DFT results

orthorhombic Y$_{3}$Ge$_{5}$ was studied in r²SCAN, where its volume per atom equals 21.5 Å3/atom.
Within r2SCAN, from the optical spectrum, D019 Ti$_{3}$Ga is found to have an intraband plasma frequency of 2.47 eV.
cubic Be$_{3}$Mn$_{4}$Si$_{3}$O$_{12}$Te [P$\bar{4}$3n, cubic] was studied in r2SCAN+U, where its energy above the hull (EAH) equals 0.0 meV per atom, its crystal density equals 3.60 g/cc and its DFT+SOC formation energy equals -2.651 eV per atom.
Within r2SCAN+rVV10, monoclinic Ba$_{3}$In$_{4}$Bi$_{2}$ [C2/m, monoclinic] is found to have an average QTAIM charge of Ba of 1.22 e, an average QTAIM charge of In of -0.35 e and an average QTAIM charge of Bi of -1.12 e.